Computed values

Compound; Space group; Functional; Remark; Result
TaN2; P-6m2; r2SCAN; -; "cell volume V (Z = 1) 31.50 Å³; volume per atom 10.50 Å³"
MnCoNiSi; F-43m; r2SCAN; -; "cell volume V (Z = 4) 182.6 Å³; volume per atom 11.41 Å³"
β-Tl3VO4; Imm2; HSE06; -; "unit cell volume 330.9 Å³; number of atoms in the cell 16"
NbTi5O12; C2/m; GFN1-xTB (tight binding); -; cell volume (36 atoms) 337.9 Å³
BaAgI3; C2/m; r²SCAN+rVV10; -; "volume of the unit cell 802.2 Å³; number of atoms in the cell 20"
Sc3Hf2B4N3; P3m1; r2SCAN; -; cell volume (Z = 1) 127.9 Å³
V5Cr4; I4/mmm; r2SCAN; -; unit cell volume (18 atoms) 221.2 Å³
Ca2IrZnC; P4/mmm; vdW-DF-cx; -; "unit-cell volume 95.26 Å³; number of formula units Z 1"
Li2AgPS4; Pmn21; HSE06+D3; -; unit cell volume (16 atoms) 302.4 Å³
Sc5Cr2C7; Cmmm; r2SCAN; -; "conventional cell volume 328.7 Å³; number of formula units Z 2; volume per atom 11.74 Å³"
Ag2LiSbSe4; I-42m; HSEsol; -; "unit cell volume 420.9 Å³; number of formula units Z 2"
La2Hf3O9; P-3c1; r2SCAN; -; unit-cell volume (28 atoms) 402.6 Å³
AuGaSTe; I212121; rev-vdW-DF2; -; "volume of the unit cell 414.7 Å³; number of atoms in the cell 16; volume per atom 25.92 Å³"
CsPdC2N2Br; I4/mmm; PET-OMAD-S (machine-learned potential); doubtful: it relaxed to a cell whose proportions differ from the given one's by over 8%; volume of the unit cell (Z = 4) 686.1 Å³
KMgAsCl6; P312; PBEsol; -; conventional cell volume (9 atoms) 249.6 Å³
LiYS2; R-3m; PET-MAD-S 1.6 (machine-learned potential); -; "unit cell volume (hexagonal axes) 245.0 Å³; number of formula units Z 3"
KSr2TaO5; Immm; r²SCAN+rVV10; -; "volume of the unit cell (18 atoms) 281.9 Å³; volume per atom 15.66 Å³"
MoIr; P-3m1; PBE; -; conventional cell volume (8 atoms) 122.2 Å³
L11 PdPt; R-3m; PET-MAD-S 1.6 (machine-learned potential); -; "cell volume V (hexagonal axes) 90.68 Å³; number of formula units Z 3"
SnPbSeTe; Pmc21; r²SCAN+rVV10; -; "unit-cell volume (8 atoms) 243.4 Å³; volume per atom 30.42 Å³"
Mg3Zn5O8; Pm; vdW-DF2; -; "conventional cell volume 216.1 Å³; number of atoms in the cell 16"
CuSiSbS; R3m; r2SCAN; -; "volume of the unit cell (hexagonal axes, 12 atoms) 262.5 Å³; volume per atom 21.88 Å³"
NaPd6InO8; Pm-3; r2SCAN; -; "unit-cell volume (16 atoms) 189.0 Å³; volume per atom 11.81 Å³"
Pd2Fe2Co3; R3m; r2SCAN; -; unit-cell volume (hexagonal axes, 21 atoms) 263.4 Å³